Computed values

Within DFT (r2SCAN), Cu4Mg3Sc (P4/mmm) (remark: metallic, and in good metals electrons carry most of the heat) is found to have a bulk over shear modulus of 1.84, a longitudinal sound speed of 5.30 km/s, a transverse sound speed of 2.97 km/s, a mean sound speed of 3.31 km/s, a Debye temperature of 394 K and a minimum lattice thermal conductivity of 1.0 W/(m K).

In2MgTe4 (I-4) was studied in r²SCAN+rVV10, where its mean electron effective mass equals 0.21 m_e.

AgCa2F8Zn (P-1) was studied in DFT (r2SCAN), where its formation energy equals -3.05 eV/atom.

In2O5Sn (Cmcm) was studied in r²SCAN with HSE06 band edges, where its p type limit above valence band equals 2.11 eV and its n type limit below conduction band equals -0.93 eV.